| crystal | space group | case | theory | remark | result | measured |
|---|---|---|---|---|---|---|
| Rb3NaU3Se8 | C2/m | - | r²SCAN+rVV10 | - | minimum U–Se interatomic distance 2.82 angstrom; minimum Na–Se interatomic distance 2.97 angstrom; minimum Rb–Se interatomic distance 3.34 angstrom | - |
| BaSr4In5 | P4/mmm | - | r2SCAN meta-GGA | - | atomic volume 35 Å³/atom | - |
| rubidium hydrosulfide (RbSH) | R3m | - | r²SCAN+rVV10 | - | energy above the convex hull 16 meV/atom; cohesive energy per atom 2.99 eV per atom; theoretical density 2.57 g/cc | - |
| La3NiGa | C2/m | - | r2SCAN meta-GGA | - | principal component of the electric field gradient at the nickel site 4.16 ×10²¹ V/m²; Ni-site field-gradient asymmetry parameter 0.82; abs(CQ) for Ni 16.3 MHz; highest pure quadrupole resonance frequency of nickel 9.02 MHz; principal component of the electric field gradient at the gallium site 2.94 ×10²¹ V/m²; Ga-site field-gradient asymmetry parameter 0.34 | - |
| Ti8Cr | I4/mmm | - | HSEsol | - | DOS near EF (about ±0.2 eV) 1.175 states/eV per atom | - |
| Cd2GeBr6 | P-31m | - | HSE06 hybrid DFT | - | calculated band gap 3.3 eV | - |
| NbW4V5 | P4/mmm | - | HSE06 hybrid DFT | doubtful | DOS near EF (about ±0.2 eV) 0.817 states/eV per atom | - |
| SrAl2GeO6 | C2/c | antisite aluminum on the germanium sublattice (Al_Ge) | r²SCAN with HSE06 band edges | further charges may be stable | number of singly occupied orbitals in the 0 charge state 1; number of singly occupied orbitals in the -1 charge state 0.00 | - |
| C18H14FNO4 | P21 | - | r²SCAN + SOC | - | VB spin splitting 0.00 meV; conduction-band spin splitting 0.00 meV | - |
| 2H-MoS2 | P63/mmc | - | r²SCAN+rVV10 and r²SCAN | - | wavenumber ν̃ of the most intense IR line 384 1/cm; infrared intensity IIR of the strongest IR-active phonon 38.8 km/mol; total infrared intensity 45.1 km/mol; highest polar LO phonon frequency 471 1/cm | - |
| CaInI2Br | P21/m | - | r²SCAN+rVV10 | - | formation enthalpy -1.4 eV per atom | - |
| CaAgAuGa2 | Imm2 | - | r2SCAN meta-GGA | - | ε1 at 633 nm -8.5; imaginary part of the dielectric constant at a wavelength of 633 nm 21 | - |
| HgZn2Si3As6 | I212121 | (0 1 2) slab | r2SCAN meta-GGA | - | surface energy per unit area 0.7 J/m2 | - |
| Ca5In2Sb6 | Pbam | - | HSE06 hybrid DFT | - | calculated Eg (direct) 0.63 eV; calculated band gap in the presence of spin-orbit coupling 0.54 eV; calculated minimum direct band gap with spin-orbit coupling 0.54 eV | band gap = 0.64 eV (orthorhombic), optical gap = 0.64 eV (Ca5Ga2As6 type, optical absorption) |
| TiVC2 | R-3m | (10-14) slab | r2SCAN meta-GGA | - | surface energy per unit area 1.5 J/m2 | - |
| ZnSnTeO6 | P42nm | - | r2SCAN meta-GGA | - | modulus of rigidity 89 GPa; Young's modulus E 230 GPa | - |
| Sn3(P2O7)2 | P-1 | - | r²SCAN+rVV10 | - | modulus of rigidity 31.1 GPa; Young's modulus E 76.4 GPa; Poisson's ratio ν 0.23; theoretical density 3.68 g/cc; hydrostatic bulk modulus 43.9 GPa; universal anisotropy index A^U 0.93 | - |
| CsRbCdF4 | I4mm | - | r2SCAN meta-GGA | - | electron effective mass for density of states calculations 0.50 m_e; effective density of states at the conduction band edge at room temperature 8.9e+18 cm⁻³; energy separation to the next conduction band 2.63 eV; effective hole mass 2.2 m_e; valence-band density-of-states effective mass 5.4 m_e; valence band effective density of states Nv at room temperature 3.2e+20 cm⁻³ | - |
| AgCr3O8 | C2/m | temperature: 600 K | r²SCAN+U | - | heat-carrier mean free path (median) 1.9 nm; median phonon group velocity (heat-carrying modes) 2.3 km s⁻¹; median phonon lifetime (heat-carrying modes) 1.0 ps | - |
| Ti2RhNi8 | C2/m | - | MACE-MPA-0 (machine-learned potential) | - | formation enthalpy -0.3 eV per atom | - |
| cubic PbSe(110) on top of orthorhombic GdAlO3(100), lattice match 2 | - | - | r²SCAN+rVV10 | - | work of interfacial separation 0.677 J/m2; shortest nearest-neighbour distance across the interface 2.45 angstrom; interface dipole 0.0179 eV | - |
| MgCdSTe | R3m | (11-20) slab, 6.5 Å thick film | HSE06 hybrid DFT | - | surface ionisation energy 6.0 eV | - |
| K2CeEr2S6 | C2/m | - | r²SCAN+rVV10 | 4f levels left out | energy above the convex hull 40 meV/atom; theoretical density 4.09 g/cc | - |
| LaNi5P2 | Immm | - | r2SCAN meta-GGA | - | formation enthalpy -0.7 eV per atom | - |
| EuZn2Sn2 | P21/m | - | r2SCAN meta-GGA | - | N(EF) including spin-orbit coupling 0.21 per eV per atom | - |
| NbVS4 | Pm | - | HSE06 hybrid DFT | - | calculated band gap 1.0 eV | - |
| In3GaN2Sb2 | C2/m | - | r2SCAN meta-GGA | without LO-TO splitting | maximum zone-center phonon frequency (no LO-TO splitting) 428 1/cm | - |
| manganese orthosilicate (Mn2SiO4) | I-42d | - | r2SCAN meta-GGA | - | largest altermagnetic splitting between spin-up and spin-down bands 0.13 eV; mean altermagnetic band splitting 0.025 eV; energy by which the lowest altermagnetic ordering is favored over its best non-AM competitor 15.4 meV per magnetic atom | - |
| Ho4BS3 | R-3m | - | DFT-LDA | 4f moments left out; the magnetic order is undecided | largest atomic magnetic moment 0.11 μB; saturation magnetisation μ_0M_s 0.02 T; modulus of the electron spin polarization P(EF) 8 %; min(E_non-FM) − EFM 1 meV per magnetic atom | - |
| Cu2ZnGaS4 | I-42m | - | r2SCAN meta-GGA | - | interband contribution to ε2 at 3 eV 0.65; interband contribution to ε2 at 5 eV 6.1 | - |
| Ia-3 Lu2O3(110) on I-43d Bi4Si3O12(110) | - | - | r²SCAN+rVV10 | - | work of interfacial separation 1.53 J/m2; shortest nearest-neighbour distance across the interface 2.15 angstrom; interface dipole -0.99 eV | - |
| Pd2ZnAl8 | C2/m | - | r2SCAN meta-GGA | - | interband contribution to ε2 at 0.5 eV 64; interband contribution to ε2 at 0.75 eV 58; interband contribution to ε2 at 1 eV 49; interband contribution to ε2 at 1.25 eV 50; interband contribution to ε2 at 1.5 eV 49; interband contribution to ε2 at 2 eV 37 | - |